{"formula": "AgCo3Ca2", "sg": "R-3m, rhombohedral", "xc": "DFT (LDA)", "DOS within ~0.2 eV of E_F [states/eV per atom]": 0.831, "near-E_F spin polarization [%]": -38.98, "maximum local spin moment [Bohr magnetons]": 1.206, "MAE per atom (> 0 for easy axis) [meV/atom]": 0.024, "uniaxial magnetocrystalline anisotropy constant K_u (positive for easy axis) [MJ/m³]": 0.251, "orbital moment of the most magnetic element [Bohr magnetons]": 0.079}
{"formula": "NiIrCoAl", "sg": "Pmmm, orthorhombic", "xc": "DFT-PBEsol", "DOS within ~0.2 eV of E_F [states/eV per atom]": 1.239, "mean magnitude of the group velocity on the Fermi surface [10⁵ m/s]": 2.500, "near-E_F spin polarization [%]": -27.20, "Hill shear modulus [GPa]": 88.77, "isotropic Young's modulus in the Voigt–Reuss–Hill (VRH) scheme [GPa]": 234.2, "maximum local spin moment [Bohr magnetons]": 1.101}
{"formula": "LaPt2Si", "sg": "R-3m", "xc": "BLYP+SOC", "DOS within ~0.2 eV of E_F [states/eV per atom]": 0.462, "mean magnitude of the group velocity on the Fermi surface [10⁵ m/s]": 5.547}
{"formula": "PdSr3", "sg": "P6_322, hexagonal", "xc": "DFT-HSE06", "remark": "doubtful: the average over energy may be far from the value at the Fermi level itself, and can even change the other way", "DOS within ~0.2 eV of E_F [states/eV per atom]": 0.507}
{"formula": "Nb2MoRu4Cu", "sg": "P4/mmm", "case": "on the lattice of Nb2MoRu4Ag", "xc": "DFT-r2SCAN", "DOS within ~0.2 eV of E_F [states/eV per atom]": 0.674}
{"formula": "AlCoIrMn", "sg": "P4/nmm, tetragonal", "case": "+2.4% uniaxial strain along [001], other dimensions held", "xc": "rVV10", "DOS within ~0.2 eV of E_F [states/eV per atom]": 0.703, "near-E_F spin polarization [%]": 80.79, "maximum local spin moment [Bohr magnetons]": 3.083, "MAE per atom (> 0 for easy axis) [meV/atom]": 0.229, "uniaxial magnetocrystalline anisotropy constant K_u (positive for easy axis) [MJ/m³]": 2.730, "orbital moment of the most magnetic element [Bohr magnetons]": 0.065}
{"formula": "Zr3ScO", "sg": "Pm-3m, cubic", "xc": "r2SCAN+rVV10", "DOS within ~0.2 eV of E_F [states/eV per atom]": 0.996}
{"formula": "Mo3Ti2", "sg": "R-3m, rhombohedral", "xc": "r2SCAN+SOC", "DOS within ~0.2 eV of E_F [states/eV per atom]": 0.949}